Calculated properties

crystal	space group	functional	adsorption energy of O by RPBE [eV]
Nb2ReB2 (201) surface	P4/mbm, tetragonal	RPBE	-1.69